LiMnNbO4 (P4322) | DFT-PBE | volume of the unit cell (28 atoms): 329.3 Å³ | volume per atom: 11.76 Å³
Ca3Y2O6 (C2/m, No. 12) | DFT-r2SCAN | volume of the unit cell (Z = 2): 330.7 Å³
WTiMo2Te8 (Pmm2, No. 25) | rev-vdW-DF2 | volume of the unit cell (Z = 1): 306.5 Å³
BaCu(CO3)F2 (P63/m, No. 176) | DFT-r2SCAN | volume of the unit cell (16 atoms): 198.1 Å³
TiW3 (Immm, No. 71) | EAM (force field) | volume of the unit cell: 130.2 Å³ | number of atoms in the cell: 8
Sc3GeS2 (Immm) | DFT-r2SCAN | volume of the unit cell: 226.7 Å³ | number of atoms in the cell: 12
Ca2Pd2O5 (P21/c, No. 14) | DFT-r2SCAN | volume of the unit cell: 451.1 Å³ | number of formula units Z: 4 | volume per atom: 12.53 Å³
cubic Pt3Al | DFT-PBEsol | volume of the unit cell (Z = 1): 58.08 Å³